intermetallic Sr₃Pd₈In in R3m
functional: r²SCAN
unit cell volume (hexagonal axes, Z = 3): 703.1 Å³